Compound; Symmetry; Functional; Result
Rb2NiBr5; I4mm; r2SCAN+U+rVV10; "elastic constant (C11) 24.0 GPa; elastic constant (C12) 13.1 GPa; elastic constant (C13) 14.7 GPa; elastic constant (C33) 19.3 GPa; elastic constant (C44) 6.5 GPa; elastic constant (C66) 7.7 GPa"
europium hydride bromide; P4/nmm; r2SCAN; "elastic constant (C11) 76.7 GPa; elastic constant (C12) 24.4 GPa; elastic constant (C13) 28.4 GPa; elastic constant (C33) 39.6 GPa; elastic constant (C44) 30.1 GPa; elastic constant (C66) 32.9 GPa"
tantalum ruthenium germanide (Ta5Ru6Ge); Immm; r2SCAN; "elastic constant (C11) 388 GPa; elastic constant (C12) 189 GPa; elastic constant (C13) 223 GPa; elastic constant (C22) 400 GPa; elastic constant (C23) 209 GPa; elastic constant (C33) 377 GPa"
B2O5Zn2; P-1; r2SCAN; "elastic constant (C45) -12.9 GPa; elastic constant (C46) 6.9 GPa; elastic constant (C56) -10.7 GPa"
Mg9In2Bi intermetallic; P4/mmm; r2SCAN; "elastic constant (C11) 71.3 GPa; elastic constant (C12) 31.5 GPa; elastic constant (C13) 28.8 GPa; elastic constant (C33) 75.6 GPa; elastic constant (C44) 19.2 GPa; elastic constant (C66) 23.6 GPa"
Ba2SnO2Se2; I4/mmm; r2SCAN; "elastic constant (C11) 120 GPa; elastic constant (C12) 68.9 GPa; elastic constant (C13) 18.6 GPa; elastic constant (C33) 76.2 GPa; elastic constant (C44) 15.5 GPa; elastic constant (C66) 82.5 GPa"
MgAgAuGa; F-43m; r2SCAN; "elastic constant (C11) 103 GPa; elastic constant (C12) 91.3 GPa; elastic constant (C44) 47.5 GPa"
calcium phosphide (Ca3P4); Fdd2; r2SCAN; "elastic constant (C44) 38.2 GPa; elastic constant (C55) 31.2 GPa; elastic constant (C66) 36.5 GPa"
strontium gallium arsenide (SrGaAs); Pnma; r2SCAN+rVV10; "elastic constant (C11) 76.1 GPa; elastic constant (C12) 25.4 GPa; elastic constant (C13) 29.5 GPa; elastic constant (C22) 90.4 GPa; elastic constant (C23) 32.9 GPa; elastic constant (C33) 83.7 GPa"
Ca4O19P6; P-1; r2SCAN; "elastic constant (C44) 26.8 GPa; elastic constant (C55) 36.7 GPa; elastic constant (C66) 18.3 GPa; elastic constant (C14) -1.6 GPa; elastic constant (C15) -5.8 GPa; elastic constant (C16) -3.2 GPa"
strontium iron fluoride (SrFeF6); P-1; r2SCAN+U; "elastic constant (C45) -2.0 GPa; elastic constant (C46) 9.8 GPa; elastic constant (C56) 12.2 GPa"
Hg3Tl intermetallic; Pm-3m; r2SCAN; "elastic constant (C11) 29.6 GPa; elastic constant (C12) 26.3 GPa; elastic constant (C44) 4.1 GPa"
V2Mo3Cr2; C2/m; r2SCAN; "elastic constant (C44) 89.7 GPa; elastic constant (C55) 111 GPa; elastic constant (C66) 97.3 GPa; elastic constant (C15) -15.5 GPa; elastic constant (C25) 10.4 GPa; elastic constant (C35) 29.1 GPa"
Cr2O24P6SbTi3; P1; r2SCAN+U; "elastic constant (C11) 123 GPa; elastic constant (C12) 55.5 GPa; elastic constant (C13) 62.3 GPa; elastic constant (C22) 142 GPa; elastic constant (C23) 66.4 GPa; elastic constant (C33) 164 GPa"
Sc7Al3 intermetallic; Immm; r2SCAN; "elastic constant (C11) 131 GPa; elastic constant (C12) 36.5 GPa; elastic constant (C13) 50.4 GPa; elastic constant (C22) 136 GPa; elastic constant (C23) 21.0 GPa; elastic constant (C33) 151 GPa"
Hf3VC2As2; P3m1; r2SCAN; "elastic constant (C11) 264 GPa; elastic constant (C12) 85.6 GPa; elastic constant (C13) 126 GPa; elastic constant (C33) 336 GPa; elastic constant (C44) 158 GPa; elastic constant (C14) 7.4 GPa"